Calculated properties

- La10CuAu [I4/mmm, #139]: DFT-PBEsol volume 30.4 Å³/atom
- Sr6CaH12 [R-3, #148]: DFT-r2SCAN calculated energy gap 0.00 eV
- BaSr3SSe3 [Pmmm, #47]: DFT-PBEsol volume 30.3 Å³/atom
- Rb2NaTlAs2 [Ibam, #72]: r2SCAN+rVV10 average atomic basin volume of rubidium from Bader analysis 31.4 Å3, average atomic basin volume of sodium from Bader analysis 10.2 Å3, average atomic basin volume of thallium from Bader analysis 26.4 Å3, average atomic basin volume of arsenic from Bader analysis 44.3 Å3
- Zr3Cu2Al4 [C2/m, #12]: DFT-r2SCAN Vzz at the Cu nucleus 1.02 ×10²¹ V/m², asymmetry parameter of the electric field gradient at Cu 0.19, magnitude of CQ(Cu) 5.44 MHz, highest zero-field quadrupole resonance frequency of the Cu nuclei 2.74 MHz
- lanthanum nitride (100)/aluminum phosphide (110): r2SCAN+rVV10 separation work 1.24 J/m^2, d_min (film–substrate) 1.92 angstrom, dipole-induced potential shift at the interface -3.33 eV
- BaSrMgAsP [Cmc21], holes: HSE06+SOC peak thermoelectric power factor per relaxation time at room temperature 6.8 ×10¹⁰ W/(m K² s), peak thermoelectric power factor per relaxation time at 600 K 18 ×10¹⁰ W/(m K² s), peak thermoelectric power factor per relaxation time at 900 K 29 ×10¹⁰ W/(m K² s)
- CaMgSeS [Amm2, #38], uniaxial strain ε = -2.4% along [010]: HSE06+BSE lowest direct exciton binding energy 0.433 eV, RI at 589 nm (incl. excitons) 2.454
- InI2 (indium(II) iodide), (001) film, ca. 11 Å thick, outermost iodine exchanged for bromine: HSE12 IP 6.67 eV
- Ti4Co3Zn [Pmmm, #47]: DFT-r2SCAN average interband contribution to Im(ε) in the 800–2500 nm range 29
- Tl2Ca3Cl8 [C2/m]: r2SCAN shifted to the HSE06 gap+SOC refractive index at 9° from [001] at a wavelength of 589 nm 1.77, refractive index nb at 589 nm 1.77, RI at 589 nm (almost normal to the bc plane) 1.79
- AgMnScCl6 [P-31c, #163]: r2SCAN+U energy separation to the next valence band of the same spin 0.00 eV